At the r2SCAN+rVV10 level, C₆FeP₆Pb₂ in P-3, #147 shows a unit-cell volume of 334.0 Å³ and a number of atoms in the cell of 15.
At the PBEsol level, NiWMo2 in Cmm2 shows a conventional cell volume of 113.9 Å³ and a number of atoms in the cell of 8.
According to PBEsol, Co₆Ge₆Zr in P6/mmm, #191 has a conventional cell volume of 165.9 Å³ and a number of formula units Z of 1.
According to r2SCAN, nickel(II) chromate (NiCrO₄) in Cmcm, #63 has a volume of the unit cell (24 atoms) of 271.9 Å³.
According to PET-OMat-S (machine-learned potential), CrMoN₃Ti in P3m1, #156 has a conventional cell volume of 113.9 Å³ and a number of atoms in the cell of 12.
According to SCAN+rVV10, 2H-carborundum in P6₃mc, #186 has a unit cell volume (Z = 2) of 41.17 Å³.
According to r2SCANh, CrTiNbO6 in P312 has a cell volume V (Z = 1) of 92.79 Å³.
At the GAM level, Br₆Li₂SbTl in R-3, #148 shows a conventional cell volume (hexagonal axes) of 1065 Å³ and a number of atoms in the cell of 30.
According to r2SCAN, Al₄LiPt₂ in P4/mmm, #123 has a unit cell volume (7 atoms) of 106.8 Å³ and a volume per atom of 15.25 Å³.
At the PBEsol level, tin(IV) oxide (SnO₂) in P6₄22, #181 shows a unit cell volume of 204.0 Å³ and a number of atoms in the cell of 9.
At the SevenNet-l3i5 (machine-learned potential) level, CoGe₄Hf₂Ni in Pm, #6 shows a unit cell volume (Z = 1) of 125.3 Å³.
At the r2SCAN level, SiGe in C2/c shows a unit cell volume of 341.8 Å³ and a number of atoms in the cell of 16.